Ag2 Cl4 Li1 in Imma, orthorhombic by DFT (r2SCAN) -> unit cell volume (28 atoms) 628.9 Å³
Br2 Mn1 in I-42d, tetragonal by r²SCAN+U+rVV10 -> conventional cell volume (Z = 4) 369.6 Å³
Sr2BiNbO6 in P4/mmm by PET-OMAD-S (machine-learned potential) -> cell volume V 149.7 Å³, number of atoms in the cell 10
Mg5 O7 Zn2 in C2/m, monoclinic by rigid-ion Morse (force field) -> volume of the unit cell 262.9 Å³, number of atoms in the cell 28, volume per atom 9.391 Å³
K3 Mo1 Te4 in I-43m, cubic by MACE-MPA-0 (machine-learned potential) -> volume of the conventional unit cell (Z = 2) 640.7 Å³
Ag2 Ca1 Se4 Sn1 in I-42m, tetragonal by PET-OMAD-S (machine-learned potential) -> cell volume 451.1 Å³, number of atoms in the cell 16
Al2 Ca1 S4 in I-4, tetragonal by DFT-PBE -> unit-cell volume (14 atoms) 333.5 Å³
diamond (C) by r²SCAN+rVV10 -> unit-cell volume 45.04 Å³, number of atoms in the cell 8, volume per atom 5.630 Å³
rock salt BeO by LAK -> cell volume V 48.06 Å³, number of formula units Z 4, volume per atom 6.008 Å³
Ca1 Mo5 O8 in P21/c, monoclinic by DFT (r2SCAN) -> volume of the conventional unit cell 642.3 Å³, number of atoms in the cell 56
Li1 O5 Sb1 Th3 in P4/nmm, tetragonal by DFT (r2SCAN) -> volume of the unit cell (Z = 2) 335.0 Å³
Pb1 Si3 Sn4 in Pmm2, orthorhombic by DFT-PBE -> unit cell volume (8 atoms) 243.4 Å³
Ba2TiPdO6 in Fm-3m by DFT-PBEsol -> unit cell volume 502.3 Å³, number of formula units Z 4
La3 Pa1 Rb3 Se8 in R-3m, rhombohedral by r²SCAN+rVV10 -> conventional cell volume (hexagonal axes, 45 atoms) 1591 Å³, volume per atom 35.36 Å³
Ac1 Cd1 In2 in Pnma, orthorhombic by DFT (r2SCAN) -> cell volume V (Z = 4) 471.8 Å³, volume per atom 29.49 Å³
Al2 La1 O6 Y1 in P-3m1, trigonal by DFT (LDA) -> cell volume 122.2 Å³, number of atoms in the cell 10, volume per atom 12.22 Å³
β-K2CrO4 by r²SCAN+rVV10 -> unit-cell volume (Z = 4) 448.3 Å³, volume per atom 16.01 Å³
C1 Mo2 N1 Ti2 in I-4m2, tetragonal by DFT-PBE -> volume of the conventional unit cell 153.1 Å³, number of atoms in the cell 12
wurtzite CdS in P63mc, hexagonal by PET-OMAD-S (machine-learned potential) -> unit-cell volume 99.02 Å³, number of atoms in the cell 4, volume per atom 24.75 Å³
alpha-PbO2-type TiO2 by DFT (LDA) -> cell volume 119.3 Å³, number of formula units Z 4
HfPdAu in I4mm by BEEF-vdW -> unit cell volume (6 atoms) 108.7 Å³
LaPdAl in C2/m by DFT-PBEsol -> cell volume V 269.0 Å³, number of formula units Z 4
ScZrN in P-6m2 by DFT (r2SCAN) -> volume of the unit cell (Z = 2) 95.52 Å³, volume per atom 15.92 Å³
norsethite BaMgC2O6 in R-3m, rhombohedral by DFT-PBEsol -> unit cell volume (hexagonal axes) 362.3 Å³, number of formula units Z 3, volume per atom 12.08 Å³